{"formula": "Y2CuS", "sg": "Cmcm", "xc": "r²SCAN", "unit cell volume (16 atoms) [Å³]": 345.0}
{"formula": "CsCl-type cobalt monosilicide", "sg": "Pm-3m", "xc": "GGA-PBE", "unit-cell volume [Å³]": 21.77, "number of atoms in the cell": 2}
{"formula": "SrInSnH", "sg": "P3m1", "xc": "r2SCAN+rVV10", "unit cell volume (4 atoms) [Å³]": 97.20, "volume per atom [Å³]": 24.30}
{"formula": "Na3Ho2ScSe6", "sg": "C2/m", "xc": "r2SCAN+rVV10", "conventional cell volume [Å³]": 577.7, "number of atoms in the cell": 24, "volume per atom [Å³]": 24.07}
{"formula": "Zr4I4Br3Cl", "sg": "P1", "xc": "HSE06+D3(BJ)", "unit cell volume (12 atoms) [Å³]": 327.7}
{"formula": "orthorhombic V2Mo3", "sg": "Fmmm", "xc": "GGA-PBEsol", "volume of the unit cell [Å³]": 285.6, "number of formula units Z": 4}
{"formula": "hexagonal TcAs", "sg": "P-62c", "xc": "r²SCAN", "cell volume [Å³]": 382.1, "number of formula units Z": 12}
{"formula": "cubic TaRuFeIn", "sg": "F-43m", "xc": "r²SCAN", "volume of the conventional unit cell (Z = 4) [Å³]": 240.6, "volume per atom [Å³]": 15.03}